Calculated properties

## A15 Nb3Ga [Pm-3n, no. 223]
rSCAN results
mean density of states in a window of roughly ±0.2 eV centred on E_F: 1.431 states/eV per atom

## ZrNb2WC4 [R3m, no. 160]
LDA results
mean density of states in a window of roughly ±0.2 eV centred on E_F: 0.311 states/eV per atom